Simulation summary

Task: estimate the PBE+D3 result for intermetallic AgIn (space group P-6m2).
Answer: lowest optical phonon at the zone centre (negative if imaginary) 70.50 cm⁻¹

Q: What does PBEsol give for AlGaP2 (space group P-4m2)?
A: The lowest optical phonon at the zone centre (negative if imaginary) is 116.9 cm⁻¹, the mean lattice thermal conductivity at 300 K is 45.84 W/(m K), the lattice thermal conductivity across the c axis at 300 K is 49.87 W/(m K), the lattice thermal conductivity along the c axis at 300 K is 37.80 W/(m K) and the mean lattice thermal conductivity at 300 K with a single isotope of each element is 46.93 W/(m K).

Task: estimate the PBEsol result for AlInN2 (space group R-3m).
Answer: lowest optical phonon at the zone centre (negative if imaginary) 184.3 cm⁻¹, mean lattice thermal conductivity at 300 K 11.28 W/(m K), lattice thermal conductivity across the c axis at 300 K 11.22 W/(m K), lattice thermal conductivity along the c axis at 300 K 11.40 W/(m K) and mean lattice thermal conductivity at 300 K with a single isotope of each element 11.29 W/(m K)

Task: estimate the PBEsol result for thallium indium disulfide-III.
Answer: lowest optical phonon at the zone centre (negative if imaginary) 34.57 cm⁻¹

Task: estimate the EAM (force field) result for intermetallic MoTaW2 (space group P4mm).
Answer: lowest optical phonon at the zone centre (negative if imaginary) 117.4 cm⁻¹

Q: What does PBEsol give for intermetallic TiPtCoAl (space group P4mm)?
A: The lowest optical phonon at the zone centre (negative if imaginary) is 131.8 cm⁻¹.

Task: estimate the r2SCAN result for Ta2VN3 (space group P-6m2).
Answer: lowest optical phonon at the zone centre (negative if imaginary) 131.5 cm⁻¹

Q: What does MACE-MPA-0 (machine-learned potential) give for ScCuOTe (space group Pmm2) (remark: doubtful: it relaxed to a cell whose proportions differ from the given one's by over 8%)?
A: The lowest optical phonon at the zone centre (negative if imaginary) is 96.57 cm⁻¹.

Q: What does PBEsol give for hcp Hf (space group P63/mmc) (+2.25% shear strain between [1-100] and [11-20])?
A: The lowest optical phonon at the zone centre (negative if imaginary) is 76.99 cm⁻¹, the electron-phonon coupling constant λ is 0.435 and the electrons' mean free path at 300 K is 4.855 nm.
When unstrained Hf (P63/mmc) is measured, the electron–phonon coupling constant is 0.34 (by McMillan's formula).

Q: What does PBE+D3(BJ) give for Sb2STe2 (space group R3m) (under biaxial strain of +1% in the (0001) plane)?
A: The lowest optical phonon at the zone centre (negative if imaginary) is 50.62 cm⁻¹.

Q: What does PBEsol give for titanium tungsten nitride (TiWN) (space group P3m1)?
A: The lowest optical phonon at the zone centre (negative if imaginary) is 174.8 cm⁻¹.

Q: What does PBE give for RbYOTe (space group Pmm2) (under biaxial strain of -1.5% in the (001) plane)?
A: The lowest optical phonon at the zone centre (negative if imaginary) is 46.81 cm⁻¹.